Q: What does PBEsol give for Al$_2$Mo$_3$ (P4/mbm)?
A: The density of states within about 0.2 eV of the Fermi level is 0.835 states/eV per atom.

Task: estimate the SCAN result for Hf2GaAs3 (P-4m2).
Answer: density of states within about 0.2 eV of the Fermi level 0.303 states/eV per atom

Q: What does LDA give for Al$_3$Ir$_4$W (P4/mmm)?
A: The density of states within about 0.2 eV of the Fermi level is 0.286 states/eV per atom.

Task: estimate the PBEsol result for the Co$_6$TiSi$_6$ (10$\bar{1}$1) surface (P6/mmm) (10.9 Å film).
Answer: density of states within about 0.2 eV of the Fermi level 0.682 states/eV per atom and largest spin moment on one atom 0.000 μB

Task: estimate the PBEsol result for the ZnPt$_2$RhSc$_4$ (10$\bar{1}$0) surface (R$\bar{3}$m) (4.0 Å film).
Answer: density of states within about 0.2 eV of the Fermi level 0.811 states/eV per atom

Q: What does HSE06 give for ZnPt$_4$Fe (P4/mmm) (-4.5% biaxial strain in the (001) plane, other dimensions held)?
A: The density of states within about 0.2 eV of the Fermi level is 0.316 states/eV per atom, the spin polarisation near the Fermi level is -20.00 % and the largest spin moment on one atom is 3.395 μB.

Q: What does HSE06 give for CuZn$_7$ (Fmmm) (-4.5% biaxial strain in the (010) plane, other dimensions held) (remark: doubtful: the k-mesh, or the interpolation on it, may be too coarse)?
A: The density of states within about 0.2 eV of the Fermi level is 0.244 states/eV per atom.

Task: estimate the LAK result for Nb$_3$BeTa$_2$ (R$\bar{3}$m).
Answer: density of states within about 0.2 eV of the Fermi level 0.805 states/eV per atom